Compound, Space group, System, Theory, Result
Rh4BeSi2, P4/mmm, -, DFT-r2SCAN, number of electrons in occupied 4d states per Rh atom 8.4; barycentre of the filled part of the Rh 4d band referenced to the Fermi energy -2.96 eV; number of electrons in occupied 3p states per Si atom 2.5; barycentre of the filled part of the Si 3p band referenced to the Fermi energy -4.57 eV
HfTi2Mo9, Immm, -, DFT-r2SCAN, B0 222 GPa
La2CF2, P-3m1, "(01-11)-oriented surface, F-terminated, with La beneath", DFT-r2SCAN, direction-averaged surface stress (tensile positive) 1.7 N/m
Sr2CrSnO6, C2/m, -, r2SCAN+U, Cr-site μ_spin magnitude (incl. SOC) 1.69 μB; total spin mag. moment incl. SO coupling 2.00 μB per formula unit
SrIrO3, Cmcm, -, DFT (LDA), DOS within ~0.4 eV of EF 0.516 states/eV per atom; maximum atom-resolved spin moment 0.000 μB
Th2Fe2In, Cmmm, -, DFT-r2SCAN, E_f -0.12 eV/atom
MnNiZn2, I4/mmm, under an applied pressure of 3 GPa, DFT-PBEsol, longitudinal sound speed in the polycrystalline material 5.369 km s⁻¹; vt (polycrystal) 2.725 km s⁻¹; Debye temperature from elastic constants 397.2 K
K3AcPu2O9, C2, -, r2SCAN+U, E_f -2.66 eV/atom